Computed values

I1 K1 O16 Sr7 Te1 V4 (Cm, #8)
functional: DFT (r2SCAN)
volume of the unit cell (60 atoms): 1118 Å³

Cd4 Po2 S1 Se1 (C2, #5)
functional: PET-MAD-S 1.6 (machine-learned potential)
volume of the unit cell: 514.0 Å³
number of atoms in the cell: 16